We ran SevenNet-0 (machine-learned potential) on intermetallic Ca5Au4Mg (P4/mmm) and found that its unit cell volume (Z = 1) is 256.8 Å³.
When cadmium iron oxide (CdFe2O4) (Imma) is calculated with DFT-HSE06, the volume of the conventional unit cell is 326.0 Å³ and the number of atoms in the cell is 28.
We ran MACE-MPA-0 (machine-learned potential) on rock-salt AlP and found that its unit cell volume (8 atoms) is 130.0 Å³ and its volume per atom is 16.24 Å³.
When titanium cobalt silicide (TiCo6Si5) (Cmmm) is calculated with DFT-PBEsol, the volume of the unit cell (24 atoms) is 257.3 Å³.
We ran r2SCAN+U on titanium ruthenium oxide (Ti2RuO6) (P-42_1m) and found that its cell volume V (Z = 2) is 189.4 Å³.
We ran PET-OMAD-S (machine-learned potential) on Cd2SnSiN4 (I-4) and found that its cell volume V is 216.4 Å³, its number of formula units Z is 2 and its volume per atom is 13.52 Å³.
When intermetallic Ni3Ga (I4/mmm) is calculated with DFT-PBEsol, the unit-cell volume (Z = 2) is 87.89 Å³.
We ran r2SCAN+rVV10 on CrSI (Pmmn) and found that its unit cell volume (Z = 2) is 153.7 Å³.
When Hf2Sn2PtSe10 (Cm) is calculated with rVV10, the unit-cell volume (Z = 2) is 774.2 Å³.
When K2Na4PI3 (P-3m1) is calculated with DFT-r2SCAN, the unit cell volume (Z = 1) is 364.0 Å³.
We ran SevenNet-0 (machine-learned potential) on chalcopyrite CuBSe2 (I-42d) and found that its cell volume V is 276.4 Å³, its number of atoms in the cell is 16 and its volume per atom is 17.27 Å³.
When Na6CdS4 (P63mc) is calculated with PET-OMat-S (machine-learned potential), the cell volume is 515.3 Å³ and the number of atoms in the cell is 22.
When intermetallic Tb2Pd2Pb (P4/mbm) is calculated with DFT-r2SCAN, the volume of the unit cell is 224.6 Å³ and the number of atoms in the cell is 10.
We ran DFT-PBE on wurtzite InSb and found that its unit cell volume (Z = 2) is 146.1 Å³.
We ran DFT-PBEsol on Sc6Ga2C (Fm-3m) and found that its unit cell volume is 677.7 Å³ and its number of formula units Z is 4.
When Sr2GeO4 (Pna2_1) is calculated with DFT-r2SCAN, the cell volume V (Z = 4) is 422.0 Å³.